First-principles data

crystal  space group  functional  remark  result
MnFePtNi  Pmmm  r2SCAN+rVV10  another spin order may be lower  total magnetic moment 8.11 μB per formula unit
Gd2Co2AlC  Immm  r2SCAN  the magnetic order is undecided  magnetic moment 0.00 μB/formula unit
Sr2RuTiO6  P4/mmm  PBEsol  doubtful; other calculations of this phase find no net moment  magnetic moment 0.59 μB per formula unit
TlAgMnSnBr6  R3  DSH  another spin order may be lower  total spin moment 5.0 μB per formula unit
NiCuO4  Imma  PBE  another spin order may be lower  total spin moment 0.87 μB per formula unit
Rb3V5O14  P31m  r2SCAN  -  magnetic moment per formula unit 0.00 μB
LaNd2Ir6  Imma  r2SCAN  4f moments left out  net moment per formula unit 0.00 μB
PtVO4  Cmmm  r2SCAN+U+rVV10  -  total magnetic moment per formula unit 0.00 μB
KTi6Bi2  P4/mmm  r2SCAN  the magnetic order is undecided  total magnetic moment 1.05 μB per formula unit
Fe5Ag4Ni  Pmmm  GAM  another spin order may be lower  magnetic moment 15.42 μB/formula unit
Ti2FeRu  Fm-3m  r2SCAN  -  magnetic moment per formula unit 0.00 μB
InSbTe4  P-1  HSE06+D3  -  magnetic moment 0.00 μB/formula unit
Mg5Zn14ScO(OH)20F19  P1  r2SCAN  -  total spin moment 0.00 μB/formula unit
C4H6CuN8  P21/c  r2SCAN+rVV10  -  total magnetic moment per formula unit 1.00 μB
MnRhPtAu  Pmmm  AM05  -  net magnetic moment 0.00 μB per formula unit
Pd3Ni  I4/mmm  PBEsol  -  magnetic moment 1.75 μB/formula unit
CuCoMnSe4  Imma  r2SCAN  -  total magnetic moment per formula unit 3.07 μB
Na2NbO2  P63/mmc  r2SCAN  -  total spin moment per formula unit 0.00 μB
Mg2Cd5Te2Se5  Imm2  r2SCAN  -  magnetic moment 0.00 μB/formula unit
KBF4  R3m  r2SCAN  -  magnetic moment 0.00 μB per formula unit
strontium zirconate (SrZrO3)  Imma  r2SCAN  -  total spin moment 0.00 μB/formula unit
Mn2Ga2Sn  P-3m1  optPBE-vdW  another spin order may be lower  net moment 4.56 μB/formula unit
C15b Laves phase MgCu4Sn  -  r2SCAN  -  net magnetic moment 0.00 μB per formula unit
KH2MnPO5  Pmn21  LDA+U  not the ground state  total magnetic moment 5.0 μB per formula unit